{"formula": "Hf3Fe2Ni", "sg": "P4/mmm", "xc": "DFT-r2SCAN", "cell volume [Å³]": 94.32, "number of formula units Z": 1}
{"formula": "BaLaCd2Zn2", "sg": "P-3m1", "xc": "mBEEF", "cell volume [Å³]": 170.1, "number of atoms in the cell": 6, "volume per atom [Å³]": 28.36}
{"formula": "ordered V3Sn0.25Ge0.25Si0.5", "sg": "Fm-3", "xc": "DFT-PBE", "cell volume [Å³]": 875.2, "number of atoms in the cell": 64}
{"formula": "CaPb2Sb2", "sg": "R-3m", "xc": "r²SCAN+rVV10", "cell volume (hexagonal axes) [Å³]": 490.9, "number of formula units Z": 3}
{"formula": "V3GeH2", "sg": "Ama2", "xc": "DFT-r2SCAN", "cell volume (Z = 4) [Å³]": 233.3}
{"formula": "Mg2STe", "sg": "R-3m", "xc": "DFT-PBE", "cell volume (hexagonal axes) [Å³]": 264.9, "number of formula units Z": 3}
{"formula": "Ca4CoNi3Ga8", "sg": "Cm", "xc": "r²SCAN+rVV10", "cell volume [Å³]": 566.3, "number of formula units Z": 2}
{"formula": "Sc3AsP2", "sg": "P-3m1", "xc": "DFT-r2SCAN", "cell volume [Å³]": 116.2, "number of formula units Z": 1, "volume per atom [Å³]": 19.36}
{"formula": "Si5C", "sg": "I-4m2", "xc": "vdW-DF3-opt2", "cell volume (12 atoms) [Å³]": 199.3}
{"formula": "ordered Cd0.5Zn0.5Se0.5Te0.5", "sg": "R3m", "xc": "DFT-PBE", "cell volume (hexagonal axes) [Å³]": 353.0, "number of atoms in the cell": 12}
{"formula": "Tm2CdS4", "sg": "Fd-3m", "xc": "r²SCAN+D4", "cell volume (56 atoms) [Å³]": 1360}
{"formula": "hexagonal Lu2O3", "xc": "SOGGA11", "cell volume [Å³]": 65.82, "number of formula units Z": 1}
{"formula": "K2HSI", "sg": "P2_1/m", "xc": "DFT-r2SCAN", "cell volume (Z = 2) [Å³]": 316.5}
{"formula": "Ta3C2", "sg": "P6_3/mmc", "xc": "PET-MAD-S 1.6 (machine-learned potential)", "cell volume (Z = 2) [Å³]": 133.2, "volume per atom [Å³]": 13.32}
{"formula": "MnGe", "sg": "P6_3/mmc", "xc": "DFT-r2SCAN", "cell volume (Z = 2) [Å³]": 65.16}
{"formula": "MgMnIrO6", "sg": "P-31c", "xc": "r²SCAN+U", "cell volume (Z = 2) [Å³]": 176.6}
{"formula": "WMo", "sg": "R-3m", "xc": "EAM (force field)", "cell volume (hexagonal axes) [Å³]": 380.7, "number of formula units Z": 12, "volume per atom [Å³]": 15.86}
{"formula": "WCrPt2", "sg": "Cmmm", "xc": "SevenNet-l3i5 (machine-learned potential)", "remark": "not the ground state", "cell volume [Å³]": 118.1, "number of formula units Z": 2}
{"formula": "InSb-I", "xc": "DFT-PBE", "cell volume [Å³]": 291.2, "number of formula units Z": 4}
{"formula": "Nb5Mn4Co", "sg": "P4/mmm", "xc": "PET-OMat-S (machine-learned potential)", "cell volume (10 atoms) [Å³]": 145.1}
{"formula": "Ag3PbP7", "sg": "P2_1/m", "xc": "PET-OMat-S (machine-learned potential)", "cell volume [Å³]": 484.0, "number of formula units Z": 2}
{"formula": "TiMo2Al", "sg": "Fm-3m", "xc": "DFT-r2SCAN", "cell volume [Å³]": 246.4, "number of formula units Z": 4}
{"formula": "(C5H5NBr)(BF4)", "sg": "C2/c", "xc": "DFT-r2SCAN", "cell volume (Z = 4) [Å³]": 828.2}
{"formula": "Sb2Ti4O11", "sg": "C2/m", "xc": "DFT (LDA)", "cell volume [Å³]": 396.4, "number of formula units Z": 2, "volume per atom [Å³]": 11.66}